When Y<sub>2</sub>MgGa<sub>3</sub> [Fmmm, #69] is calculated with r²SCAN, the resistivity times mean free path along worst axis is 26.5 ×10⁻¹⁶ Ω m².
We ran r²SCAN on SrMg<sub>3</sub>Ni [Pm-3m, #221] and found that its plasma frequency is 4.05 eV, its rms Fermi velocity is 5.64 ×10⁵ m/s and its resistivity times mean free path is 18.0 ×10⁻¹⁶ Ω m².
We ran r2SCAN+rVV10 on Mn<sub>3</sub>RuGaSb<sub>5</sub> [P3m1, #156] and found that its volume is 22.1 Å³ per atom.
When Ca2Pd3AuSi4 [P-4m2] is calculated with r²SCAN, the states at the Fermi level is 0.45 per eV per atom.
We ran HSE06 on Ti<sub>3</sub>GaN<sub>2</sub> [P6<sub>3</sub>/mmc, #194] (at 5 GPa) and found that its volume is 11.3 Å³ per atom.
When CaLaPdZn<sub>2</sub> [Imm2, #44] is calculated with SevenNet-l3i5 (machine-learned potential), the lowest optical phonon at the zone centre (negative if imaginary) is 63.69 cm⁻¹.
When BaPd<sub>2</sub>P<sub>4</sub> [I4/mmm, #139] is calculated with PBEsol, the lowest optical phonon at the zone centre (negative if imaginary) is 74.62 cm⁻¹.
When CuAu<sub>3</sub>Zn<sub>8</sub> [Fmmm, #69] is calculated with r²SCAN, the permittivity at 633 nm (ε1) is -19 and the permittivity at 633 nm (ε2) is 14.